Simulation summary

Zr7N6H2 (R-3m) was studied in a calculation of the electrons' pair interaction (RPA screening on LDA's bands, with Morel-Anderson retardation), where its Coulomb repulsion μ* for phonons of 25 meV equals 0.09.